r2SCAN gives triclinic IrRu2V [P1] an absorption cross section per unit volume of a small sphere in water from 400 to 700 nm of 5.8 μm²/μm³ and an absorption cross section per unit volume of a small sphere in water from 700 to 1350 nm of 2.5 μm²/μm³.

r2SCAN predicts that hexagonal Ti3C2Bi [P63/mmc] has an absorption cross section per unit volume of a small sphere in water from 400 to 700 nm of 15 μm²/μm³ and an absorption cross section per unit volume of a small sphere in water from 700 to 1350 nm of 5.9 μm²/μm³.

r2SCAN+rVV10 gives 1T-VSe2 an absorption cross section per unit volume of a small sphere in water from 400 to 700 nm of 15 μm²/μm³ and an absorption cross section per unit volume of a small sphere in water from 700 to 1350 nm of 4.1 μm²/μm³.

r2SCAN predicts that orthorhombic Pt3BaGeSb [Cmcm] has an absorption cross section per unit volume of a small sphere in water from 400 to 700 nm of 16 μm²/μm³ and an absorption cross section per unit volume of a small sphere in water from 700 to 1350 nm of 5.5 μm²/μm³.